First-principles data

Formula	Space group	Case	Functional	Remark	Result
IrPtSrO6	#149	-	r²SCAN	-	Pugh ratio (K/G) 2.55; longitudinal sound velocity 4.61 km s⁻¹; shear sound velocity 2.34 km s⁻¹; Debye-averaged speed of sound 2.62 km s⁻¹; T_D 323 K; glass limit of κ_lat 0.89 W/mK
Cs2Zn3I8	Cm	-	r2SCAN+rVV10	-	V_zz(Cs) 4.58 ×10²¹ V/m²; electric field gradient asymmetry η at the cesium nucleus 0.48; magnitude of the Cs quadrupole coupling constant 0.379 MHz; highest Cs NQR frequency 0.079 MHz
Tl2SnP2O8	#147	-	r²SCAN	-	avg. Bader vol. (Tl) 31.3 Å3; avg. Bader vol. (Sn) 9.5 Å3; avg. Bader vol. (P) 2.8 Å3; avg. Bader vol. (O) 15.3 Å3
ordered Mg0.75Zn0.25O	#215	-	r²SCAN	-	Pugh ratio (K/G) 2.71; longitudinal sound velocity 7.42 km s⁻¹; shear sound velocity 3.69 km s⁻¹; Debye-averaged speed of sound 4.14 km s⁻¹; T_D 541 K; glass limit of κ_lat 1.6 W/mK
Ca2GeN2	#64	-	r²SCAN	-	stiffness coefficient c44 57.7 GPa; stiffness coefficient c55 52.9 GPa; stiffness coefficient c66 63.6 GPa
α-quartz SiO2	#154	S_O–Cu_i center	r²SCAN	the host may rearrange around S_O–Cu_i(-1)	metastable acceptor ionization energy (0/-) 4.39 eV
GaNi5Se2	#139	-	r2SCAN+rVV10	-	stiffness coefficient c11 162 GPa; stiffness coefficient c12 33.8 GPa; stiffness coefficient c13 32.3 GPa; stiffness coefficient c33 61.3 GPa; stiffness coefficient c44 23.3 GPa; stiffness coefficient c66 77.5 GPa
ZnMg2O3	#164	Li_Mg center, in the growth that favours it most	r2SCAN with HSE06 band edges	further charges may be stable	formation energy with the Fermi level at midgap -0.37 eV
Ti10In3Sb3	P-62m	(10-12) surface	r²SCAN	-	workfunction 4.23 eV
Mn2CoFe3	#12	+0.8% biaxial strain in the (001) plane	GGA-PBEsol	doubtful	density of states N(E) averaged over approximately E_F ± 0.2 eV 1.246 states/eV per atom; electron spin polarization in an energy window around E_F 1.80 %; highest spin magnetic moment among all atomic sites 1.609 μB; strain energy per atom 1.456 meV/atom; average in-plane normal stress (+ tensile, − compressive) 2.949 GPa
GaAgY2	#38	-	r²SCAN	-	dip position in the reflection spectrum 410 nm; reflectivity at the bottom of the spectral dip 32 %
Tl2MnSnSe4	I-42m	-	r2SCAN+rVV10	-	Curie-Weiss temperature θ_CW -85 K